DFT results

VPd5 (Cmmm) by GGA-PBEsol → unit cell volume 170.6 Å³, number of atoms in the cell 12
Zr4Cu2N (Fd-3m) by HSE → volume of the conventional unit cell (Z = 16) 1857 Å³
Mg4In4Sn (I4/mmm) by r²SCAN → conventional cell volume (18 atoms) 423.5 Å³, volume per atom 23.53 Å³
zincblende CdSe by r²SCAN → unit-cell volume (Z = 4) 231.2 Å³
Hf2Si (I4/mcm) by r²SCAN → unit cell volume 222.2 Å³, number of atoms in the cell 12
Cs2LiSbCl6 (Fm-3m) by r²SCAN+rVV10 → unit-cell volume 1130 Å³, number of atoms in the cell 40
Ga2Se5 (C2) by vdW-DF3-opt2 → conventional cell volume (Z = 2) 344.8 Å³
BaLaAuS3 (Pnma) by r²SCAN+rVV10 → volume of the conventional unit cell 613.9 Å³, number of atoms in the cell 24, volume per atom 25.58 Å³
NiAl (R-3m) by GGA-PBEsol → volume of the unit cell (hexagonal axes) 73.16 Å³, number of formula units Z 3
Al2PAs (P3m1) by PET-OMat-S (machine-learned potential) → volume of the conventional unit cell 266.0 Å³, number of formula units Z 3, volume per atom 22.17 Å³
cristobalite-type PON (I212121) by r²SCAN → cell volume V (Z = 4) 149.0 Å³
Cu20O8(AsO4)7(SeO4) (P1) by r²SCAN+U → volume of the unit cell 791.5 Å³, number of atoms in the cell 68
MoW3N2 (Pmm2) by GGA-PBEsol → unit cell volume 71.26 Å³, number of formula units Z 1
Nd(OH)3 (P63/m) by r²SCAN → unit-cell volume 134.0 Å³, number of formula units Z 2
LuOsGe (Pnma) by r²SCAN → volume of the unit cell (Z = 4) 214.2 Å³
MoFe3 (Pm-3m) by GGA-PBEsol → volume of the unit cell 45.10 Å³, number of formula units Z 1
MgLa2Co2 (Immm) by r²SCAN → conventional cell volume (10 atoms) 220.1 Å³
In5AlP6 (Pm) by GGA-PBEsol → conventional cell volume (Z = 1) 293.8 Å³
TiZrTa2Ge2 (I4mm) by PET-MAD-S 1.6 (machine-learned potential) → unit cell volume 215.1 Å³, number of formula units Z 2
Nb3VO10 (Pm) by r²SCAN+D3(BJ)-ATM → unit-cell volume 173.0 Å³, number of formula units Z 1
pyrochlore La2Hf2O7 by optB88-vdW → cell volume 1260 Å³, number of atoms in the cell 88
CaZrO3 (R3c) by PET-OMAD-S (machine-learned potential) → conventional cell volume (hexagonal axes) 391.0 Å³, number of formula units Z 6
KAgCrO4 (I-4) by r²SCAN (remark: doubtful: it relaxed to a cell whose proportions differ from the given one's by over 8%) → unit cell volume (14 atoms) 279.4 Å³
K2PbO3 (P63/mcm) by r²SCAN → cell volume V 388.6 Å³, number of atoms in the cell 24, volume per atom 16.19 Å³